## Ba₃PbTe₄ (Pmmm)
HSE results
calculated electronic band gap: 2.18 eV

## LiHgPu₂O₈ (Cmmm)
HSE results
calculated electronic band gap: 0.71 eV

## AlNiCu (P4mm)
HISS results
calculated electronic band gap: 0.00 eV

## (100)-oriented tetragonal CsAuBr₃ perovskite surface (I4/mmm), d_slab = 7.6 Å
HSE06@PBE results
calculated electronic band gap: 2.22 eV
measured: bulk CsAuBr3 (distorted perovskite, I4/mmm): optical gap 1.6 eV (optical reflectivity)

## Sc4Pd3Pt (R-3m)
r²SCAN results
calculated electronic band gap: 0.00 eV

## ZrCo₂Si₂ (I4/mmm)
HSE results
calculated electronic band gap: 0.00 eV

## potassium strontium orthovanadate (P2₁2₁2₁)
HSE results
calculated electronic band gap: 5.51 eV

## RaPb₃Cl₈ (Pm-3m)
HSE results
calculated electronic band gap: 4.28 eV

## MgZn3STe3 (Amm2)
evGW0@r2SCAN results
calculated electronic band gap: 1.81 eV

## CrB-type YGe, -3.6% axial strain in the [100] direction
optB88-vdW results
calculated electronic band gap: 0.00 eV
measured: unstrained YGe (Cmcm): band gap 0 eV (metallic, no gap)

## (0001)-oriented cobalt metal surface (P6/mmm), d_slab = 5.6 Å
DFT-LDA results
calculated electronic band gap: 0.00 eV
measured: bulk Co (P63/mmc): band gap 0 eV (a metal, no gap)

## AgSc₂O₂(PO₄) (P-1)
r2SCAN+rVV10 results
calculated electronic band gap: 2.90 eV